First-principles data

crystal & symmetry & functional & result \\
\hline
Co2Y2GeC & Immm & r²SCAN & ΔE_hull 57 meV/atom; cohesive energy per atom 5.35 eV per atom; electronic density of states at the Fermi level N(EF) 0.23 per eV per atom; unenhanced Sommerfeld coefficient γ 3.24 mJ/(mol K²); ρ 6.22 g cm⁻³ \\
GaIr2Sc & P4/mmm & r²SCAN & ΔE_hull 11 meV/atom; cohesive energy per atom 6.14 eV per atom; electronic density of states at the Fermi level N(EF) 0.17 per eV per atom; unenhanced Sommerfeld coefficient γ 1.60 mJ/(mol K²); ρ 13.79 g cm⁻³; formation energy per atom including spin-orbit coupling -0.836 eV per atom \\
Ir3NiCa2Si4 & P-4m2 & r²SCAN & ΔE_hull 71 meV/atom; cohesive energy per atom 5.75 eV per atom; electronic density of states at the Fermi level N(EF) 0.60 per eV per atom; unenhanced Sommerfeld coefficient γ 14.2 mJ/(mol K²); ρ 8.38 g cm⁻³; formation energy per atom including spin-orbit coupling -0.852 eV per atom \\
Pt9Ca3B2As & P-3m1 & r²SCAN & ΔE_hull 99 meV/atom; cohesive energy per atom 5.57 eV per atom; electronic density of states at the Fermi level N(EF) 0.26 per eV per atom; unenhanced Sommerfeld coefficient γ 9.2 mJ/(mol K²); ρ 12.79 g cm⁻³; formation energy per atom including spin-orbit coupling -0.679 eV per atom \\
GaAu5Pd2 & Pbam & r²SCAN & ΔE_hull 36 meV/atom; cohesive energy per atom 3.72 eV per atom; electronic density of states at the Fermi level N(EF) 0.26 per eV per atom; unenhanced Sommerfeld coefficient γ 4.88 mJ/(mol K²); ρ 15.85 g cm⁻³; formation energy per atom including spin-orbit coupling -0.209 eV per atom \\
MgNi2Si & P63/mmc & r²SCAN & ΔE_hull 83 meV/atom; cohesive energy per atom 4.34 eV per atom; electronic density of states at the Fermi level N(EF) 0.54 per eV per atom; unenhanced Sommerfeld coefficient γ 5.12 mJ/(mol K²); ρ 5.35 g cm⁻³ \\
PtZnAsO6 & P-31c & r²SCAN & ΔE_hull 66 meV/atom; cohesive energy per atom 4.06 eV per atom; electronic density of states at the Fermi level N(EF) 0.36 per eV per atom; unenhanced Sommerfeld coefficient γ 7.56 mJ/(mol K²); ρ 7.61 g cm⁻³; formation energy per atom including spin-orbit coupling -1.061 eV per atom \\
CuZrSc & I4mm & r²SCAN & ΔE_hull 84 meV/atom; cohesive energy per atom 4.63 eV per atom; electronic density of states at the Fermi level N(EF) 1.05 per eV per atom; unenhanced Sommerfeld coefficient γ 7.44 mJ/(mol K²); ρ 5.72 g cm⁻³ \\
OsCa2NaO6 & P2_1/c & r²SCAN & ΔE_hull 0.0 meV/atom; cohesive energy per atom 5.22 eV per atom; electronic density of states at the Fermi level N(EF) 0.16 per eV per atom; unenhanced Sommerfeld coefficient γ 3.7 mJ/(mol K²); ρ 5.22 g cm⁻³; formation energy per atom including spin-orbit coupling -2.181 eV per atom \\
AlCo6Y12 & Im-3 & r²SCAN & ΔE_hull 19 meV/atom; cohesive energy per atom 4.40 eV per atom; electronic density of states at the Fermi level N(EF) 0.74 per eV per atom; unenhanced Sommerfeld coefficient γ 32.9 mJ/(mol K²); ρ 5.25 g cm⁻³ \\
Sc5SeS5 & C2/m & r²SCAN & ΔE_hull 42 meV/atom; cohesive energy per atom 5.53 eV per atom; electronic density of states at the Fermi level N(EF) 0.37 per eV per atom; unenhanced Sommerfeld coefficient γ 9.6 mJ/(mol K²); ρ 3.57 g cm⁻³ \\
CoCuOS & P2_1/m & r²SCAN & ΔE_hull 468 meV/atom; cohesive energy per atom 3.93 eV per atom; electronic density of states at the Fermi level N(EF) 0.30 per eV per atom; unenhanced Sommerfeld coefficient γ 2.84 mJ/(mol K²); ρ 4.87 g cm⁻³ \\
CuTiZr & P4/nmm & r²SCAN & ΔE_hull 9 meV/atom; cohesive energy per atom 4.87 eV per atom; electronic density of states at the Fermi level N(EF) 0.60 per eV per atom; unenhanced Sommerfeld coefficient γ 4.23 mJ/(mol K²); ρ 6.54 g cm⁻³ \\
AuPt8Ni2 & C2/m & r²SCAN & ΔE_hull 36 meV/atom; cohesive energy per atom 5.33 eV per atom; electronic density of states at the Fermi level N(EF) 0.83 per eV per atom; unenhanced Sommerfeld coefficient γ 21.4 mJ/(mol K²); ρ 19.1 g cm⁻³; formation energy per atom including spin-orbit coupling -0.033 eV per atom \\
Pd3La4Sb8 & P-4m2 & r2SCAN+rVV10 & ΔE_hull 24 meV/atom; cohesive energy per atom 4.50 eV per atom; electronic density of states at the Fermi level N(EF) 0.63 per eV per atom; unenhanced Sommerfeld coefficient γ 22.5 mJ/(mol K²); ρ 7.60 g cm⁻³; formation energy per atom including spin-orbit coupling -0.990 eV per atom \\
InNiTi2 & P4/mmm & r²SCAN & ΔE_hull 82 meV/atom; cohesive energy per atom 4.39 eV per atom; electronic density of states at the Fermi level N(EF) 0.71 per eV per atom; unenhanced Sommerfeld coefficient γ 6.64 mJ/(mol K²); ρ 6.88 g cm⁻³ \\